Within r2SCAN, Mg₂TaPd₃Sb₃ in No. 9 is found to have a volume per atom of 20.5 Å^3/atom.
GaSeCl in No. 58 was studied in r²SCAN+rVV10 shifted to the HSE06 gap, where its energy at which direct absorption first reaches 1 per micrometre equals 3.75 eV, its theoretical optical absorption onset relative to E_g equals 0.03 eV, its energy at which direct absorption first reaches 10 per micrometre equals 4.26 eV, its direct absorption coefficient at 589 nm equals 0.00 per μm and its maximum theoretical PV efficiency for a 0.5-micrometer-thick absorber (direct absorption only) equals 0.4 %.
Within r²SCAN shifted to the HSE06 gap, K₃LiPtO₄ in No. 15 is found to have a refractive index extrapolated to infinite wavelength of 2.03, an ε_∞ of 4.12, a refractive index at 589 nm of 2.14, an optical anisotropy Δn in the long-wavelength limit of 0.357, a 589 nm birefringence of 0.556 and an energy at which direct absorption first reaches 1 per micrometre of 1.53 eV.
Within r²SCAN+U, Ac₃ZnFe₂O₉ in No. 164 is found to have a density of states at the Fermi level of 0.11 per eV per atom.
Within r²SCAN+U, Mg₁₄ZnNiO₁₆ in No. 47 is found to have a rate of change of the band gap with pressure of 6.5 meV/GPa, a theoretical dE_g/d ln V of -1.11 eV, a volume dependence of the magnetic moment, ∂ln m/∂ln V of 0.02 and a bulk modulus B of 171 GPa.
Within HSE06, Sc₂Ti₂O₇ in No. 12 is found to have a theoretical band gap of 5.44 eV.
RhPdAs in F-43m (on the lattice of RhNiAs) was studied in PBEsol, where its average nearest-neighbour interatomic distance equals 2.401 Å and its mean Pd-site bond distance (CN = 4) equals 2.401 Å.
zinc blende AlSb (temperature: 300) was studied in Boltzmann equation in r²SCAN+rVV10, where its average lattice thermal conductivity at room temperature from the Boltzmann transport equation with r2SCAN equals 56.25 W m⁻¹ K⁻¹, its lattice thermal conductivity along the least conductive direction at room temperature (BTE, r2SCAN) equals 56.25 W m⁻¹ K⁻¹, its highest-to-lowest directional ratio of lattice thermal conductivity κ_l at room temperature obtained by solving the BTE with r2SCAN force constants equals 1.00, its r2SCAN+vdW average phonon linewidth-to-frequency ratio at room temperature equals 0.2 % and its wave-like tunneling fraction of the lattice thermal conductivity at room temperature from the Boltzmann transport equation with r2SCAN equals 0.57 %. In experiments on it, the thermal conductivity is 0.57 W/(cm K) (cubic, 300 K).
Within r²SCAN+rVV10, NaAg₂OsBr₈ in No. 10 is found to have a magnetic moment of 0.00 μB/atom.
Within r2SCAN, Ti₂CuGa₂ in No. 127 is found to have an unscreened free-electron (Drude) plasma energy of 2.49 eV, a smallest principal value of unscreened ħω_p of 2.07 eV, a lowest plasmon energy of 16.59 eV, a percentage of solar radiation absorbed by an opaque slab of 46 %, a light transmittance τ_v of a 10 nm layer of 22 % and an energy width ΔE of the hyperbolic window of 0.00 eV.
Within r2SCAN, PtPd₃ in No. 139 is found to have a theoretical band gap of 0.00 eV.
Within r²SCAN+U, VO₂ in No. 2 (remark: without LO-TO splitting) is found to have a highest phonon wavenumber at q = 0 (without LO–TO splitting) of 854 cm-1. Experiment gives VO2 (low-temperature phase, P21/c) a highest zone-centre phonon of 710 cm⁻¹ (infrared-active, E perpendicular to a_m, infrared spectroscopy).